Calculated properties

Within HSE06 hybrid DFT, Cr$_{2}$(PO$_{4}$)$_{3}$ (R$\bar{3}$, no. 148) is found to have a smallest principal electron effective mass of 1.9 m0, a largest principal electron effective mass of 26 m0, a density-of-states mass of conduction electrons of 4.4 m0, a conduction-band effective DOS at 300 K of 2.4e+20 cm^-3, a hole effective mass of 5.0 m0 and a smallest principal hole effective mass of 3.5 m0.